First-principles data

HSE06 hybrid DFT run on PbLuAgF6 [P-6] finished: calculated direct band gap = 5.78 eV, ρ_calc = 8.06 g/cm3, E_compound − E_competing phases = 13 meV per atom
r2SCAN+rVV10 run on Cs4K2Ni2O7 [#2] finished: maximum local magnetic moment = 1.88 μB, net magnetization = 0.00 T, energetic preference for ferromagnetism over the lowest-lying alternative ordering = -159 meV per magnetic atom
DFT (PBEsol) run on BaNi2Zn3Al6 [#191] finished: electrical resistivity at 300 K = 23.1 μΩ-cm
DFT (PBEsol) run on Al2BAs3 [#119], (110) in-plane biaxial strain of -0.5% finished: unit-cell edge length a = 3.766 Å, c-axis lattice parameter = 16.54 Å, ρ_calc = 4.099 g/cm3, nearest-neighbor distance averaged over all atoms = 2.297 Å, shortest B–neighbor distance in the first coordination shell = 2.191 Å, maximum distance from B to its first-shell neighbors = 2.191 Å
HSE06@PBE run on β-Ge3N4, uniaxial strain ∥ [1-100]: +2.4% finished: calculated Eg (direct) = 3.457 eV
r2SCAN+U run on La2FeGaO6 [#14] finished: maximum local magnetic moment = 3.99 μB, net magnetization = 0.00 T, energetic preference for ferromagnetism over the lowest-lying alternative ordering = -21 meV per magnetic atom
GW (G₀W₀@PBE) run on BeZnSeTe [#156], (0001) in-plane biaxial strain of -1.5% finished: calculated Eg (direct) = 2.524 eV
r2SCAN meta-GGA run on Hf4Os3Si [#229] finished: formation energy per atom = -0.56 eV per atom
a calculation of effective masses (r2SCAN on HSE06's structure, without spin-orbit coupling) run on GaAl3N4 [Pm] finished: averaged hole mass from the r2SCAN meta-GGA = 1.68 m_e, DOS effective mass of electrons mde = 0.29 m_e, lightest principal electron mass = 0.29 m_e, heaviest principal electron mass = 0.31 m_e, energy of the next band above the CBM at the same k-point, relative to the CBM = 2.08 eV, DOS effective mass md* for holes = 2.67 m_e
r2SCAN with the coupling to phonons run on Sr5Al5Si3H2 [#160] finished: r2SCAN Sommerfeld coefficient = 17.92 mJ/(mol K²)
r2SCAN+rVV10 run on K2NiBr3Cl [#71] finished: K = 27 GPa, shear modulus = 11 GPa, E-modulus = 30 GPa
PET-OMat, in a cluster expansion on structures that the potential relaxed and DFT didn't run on ErPdPt2 [#123], pair: Pd Pt finished: disordering temperature from a cluster expansion fitted to a machine-learning potential = 141 K, complete disordering temperature (MLIP-based cluster expansion) = 144 K, anti-site defect concentration at T = 1000 K (MLIP-trained CE) = 66.7 %, energy of ordering from the cluster expansion of a machine-learned force field = 6 meV per atom
DFT-LDA run on SnBiSbTe4 [#11], 2D slab, 2L finished: energy of cleavage = 0.26 J/m²
DFT (PBEsol) run on Li3Ga2 [#166], +1.8% shear deformation between [0001] and [11-20] finished: dimensionless electron–phonon coupling λel-ph = 0.344, electronic mean free path at T = 300 K = 13.38 nm
r2SCAN+U run on MnPaF6 [#225] finished: maximum local magnetic moment = 4.27 μB, net magnetization = 0.44 T, energetic preference for ferromagnetism over the lowest-lying alternative ordering = 5 meV per magnetic atom
DFT (PBEsol) run on Ba [Im-3m], at 3 GPa finished: mean Fermi velocity ⟨vF⟩ = 4.441 10⁵ m/s, free-carrier plasma energy averaged over all directions = 3.856 eV, mean ρ0 × λ over crystal directions = 16.14 10⁻¹⁶ Ω m²